* MoLi2NaO4 (I-42m): LDA (remark: another spin order may be lower) total magnetic moment 0.99 μB per formula unit
* SrGa2 (strontium digallide) (P6/mmm): r2SCAN total magnetic moment 0.00 μB per formula unit
* AlMn2Sb (P21): PBE (remark: another spin order may be lower) total magnetic moment 4.19 μB per formula unit
* Zn4PSeSCl (I-4): HSE06 total magnetic moment 0.00 μB per formula unit